Simulation summary

Compound  Symmetry  Theory  Average static dielectric constant  Average polar phonon energy [meV]  Mean phonon energy [meV]  lab value
GaAlSb$_{2}$  #122  r²SCAN  13.4  32  22  -
chalcopyrite CuGaS$_{2}$  #122  r²SCAN  9.8  41  27  static permittivity 7.6